Simulation summary

With PBEsol+DMFT, we obtain for Fe₂NiAlC (#123) a maximum PM-phase persistent d-shell moment of 0.757 Bohr magnetons, a maximum instantaneous local moment of a d shell of 1.841 Bohr magnetons and a quasiparticle mass enhancement factor m*/m_b of 2.119.

Calculations on a vanadium atom occupying a hafnium lattice site in Hf₂Zr₃CrN₆ (#164) (1 out of 6) with PBEsol+DMFT yield a maximum PM-phase persistent d-shell moment of 2.466 Bohr magnetons and a maximum instantaneous local moment of a d shell of 2.785 Bohr magnetons.

With PBEsol+DMFT, we obtain for Cr₃Pd (#223) a maximum PM-phase persistent d-shell moment of 0.632 Bohr magnetons, a maximum instantaneous local moment of a d shell of 2.187 Bohr magnetons and a quasiparticle mass enhancement factor m*/m_b of 1.651.

Calculations on Co₂Al₂Ge (#164) with PBEsol+DMFT yield a maximum PM-phase persistent d-shell moment of 0.126 Bohr magnetons, a maximum instantaneous local moment of a d shell of 1.330 Bohr magnetons and a quasiparticle mass enhancement factor m*/m_b of 1.296.

With PBEsol+DMFT, we obtain for corundum-type V2O3 (R-3c) a maximum PM-phase persistent d-shell moment of 1.628 Bohr magnetons, a maximum instantaneous local moment of a d shell of 2.060 Bohr magnetons and a quasiparticle mass enhancement factor m*/m_b of 4.874.

Calculations on a Zn(Ge) center in Heusler FeCo₂Ge (#225) (1 out of 8) with PBEsol+DMFT yield a maximum PM-phase persistent d-shell moment of 2.576 Bohr magnetons and a maximum instantaneous local moment of a d shell of 2.765 Bohr magnetons.

Calculations on Co5PdNi2 (R3m) with PBEsol+DMFT yield a maximum PM-phase persistent d-shell moment of 1.011 Bohr magnetons, a maximum instantaneous local moment of a d shell of 1.691 Bohr magnetons and a quasiparticle mass enhancement factor m*/m_b of 2.328.

Calculations on L10 NiFe (P4/mmm) with PBEsol+DMFT yield a maximum PM-phase persistent d-shell moment of 2.242 Bohr magnetons and a maximum instantaneous local moment of a d shell of 2.588 Bohr magnetons.

With PBEsol+DMFT, we obtain for a (1 0 0)-oriented surface of RhAgTe₄ (#10) (15.4 Å thick) a maximum PM-phase persistent d-shell moment of 0.022 Bohr magnetons, a maximum instantaneous local moment of a d shell of 1.147 Bohr magnetons and a quasiparticle mass enhancement factor m*/m_b of 1.009.

With PBEsol+DMFT, we obtain for a (0 0 1)-oriented surface of LaRhSi (#198) (6.3 Å thick) a maximum PM-phase persistent d-shell moment of 0.050 Bohr magnetons, a maximum instantaneous local moment of a d shell of 1.157 Bohr magnetons and a quasiparticle mass enhancement factor m*/m_b of 1.034.

With PBEsol+DMFT, we obtain for CoPd₂ (#12) a maximum PM-phase persistent d-shell moment of 1.776 Bohr magnetons and a maximum instantaneous local moment of a d shell of 1.968 Bohr magnetons.

Calculations on NbTe₄ (#124) ((100) plane strained biaxially by +0.75%) with PBEsol+DMFT yield a maximum PM-phase persistent d-shell moment of 0.101 Bohr magnetons, a maximum instantaneous local moment of a d shell of 1.744 Bohr magnetons and a quasiparticle mass enhancement factor m*/m_b of 1.062.

Calculations on NiPdPb₂O₈ (#44) with PBEsol+DMFT yield a maximum PM-phase persistent d-shell moment of 0.039 Bohr magnetons and a maximum instantaneous local moment of a d shell of 1.214 Bohr magnetons.

With PBEsol+DMFT, we obtain for MnZn₂ (#123) (remark: not the ground state) a maximum PM-phase persistent d-shell moment of 2.724 Bohr magnetons and a maximum instantaneous local moment of a d shell of 3.027 Bohr magnetons.

Calculations on Ni₂B (#140) with PBEsol+DMFT yield a maximum PM-phase persistent d-shell moment of 0.069 Bohr magnetons, a maximum instantaneous local moment of a d shell of 1.040 Bohr magnetons and a quasiparticle mass enhancement factor m*/m_b of 1.360.

Calculations on FeNi₄In₅ (#123) with PBEsol+DMFT yield a maximum PM-phase persistent d-shell moment of 1.683 Bohr magnetons, a maximum instantaneous local moment of a d shell of 2.198 Bohr magnetons and a quasiparticle mass enhancement factor m*/m_b of 2.717.